TiZrCN [R3m] by DFT-r2SCAN => interband ε2 at 3 eV 10, interband ε2 at 5 eV 9.9
SnSrB₁₂ [Fm3̄m] by DFT-r2SCAN => ⟨V_Bader⟩(Sr) 16.7 Å³, ⟨V_Bader⟩(Sn) 19.8 Å³, ⟨V_Bader⟩(B) 9.2 Å³
Ni2Pt4Cu3 [C2/m] by DFT-r2SCAN => compression modulus 212 GPa
C9H6CoN8O2 [C2] by r2SCAN+rVV10 => calculated lowest direct bandgap 1.48 eV
crystalline HfNbN₂ on a-ZrO₂ by r2SCAN with HSE06 band edges (remark: a learned potential made the glass; doubtful) => p-type barrier height 4.313 eV
Pt₂RhFe₅ [I4/mmm], (001) biaxial strain, ε∥ = +2%, ε⊥ = 0 by DFT-r2SCAN => net spin moment 2.10 Bohr magnetons per atom
MgGaTe3 [P21/m] by r2SCAN+rVV10 => real part of the relative permittivity at 633 nm 4.2, imaginary part of the dielectric function at 633 nm 1.4
C₇H₈N₂O₃ [Pnma] by r2SCAN+rVV10 => a-axis electron effective mass 12 m_0, electron m* (∥ c) 14 m_0, electron effective mass along the b axis 25 m_0
Zn₃La₄Sb₈ [I4̄2m] by r2SCAN+rVV10 => stiffness coefficient c11 127 GPa, stiffness coefficient c12 30.5 GPa, stiffness coefficient c13 42.8 GPa, stiffness coefficient c33 75.4 GPa, stiffness coefficient c44 40.6 GPa, stiffness coefficient c66 33.2 GPa
Cu₄Si [I4/m] by DFT-r2SCAN => volume per atom 11.6 Å^3/atom
AgC₂S₂O₆F₆ [P1̄] by r2SCAN+rVV10 shifted to the HSE06 gap => calculated E_onset − Eg 0.05 eV, lowest photon energy with direct absorption coefficient α_dir ≥ 10 μm⁻¹ 2.23 eV, optical absorption coefficient for vertical transitions at a wavelength of 589 nm 0.00 per μm, maximum theoretical PV efficiency for a 0.5-micrometer-thick absorber (direct absorption only) 16.7 %
LiSr2CoN2 [P42/mnm], at 600 K by DFT-r2SCAN => cubic anharmonic force as a percentage of the harmonic force at classical thermal displacements 30, percentage of the inverse lifetime of heat-carrying phonons due to four-phonon collisions 12, percentage contribution of tunneling to thermal conductivity 6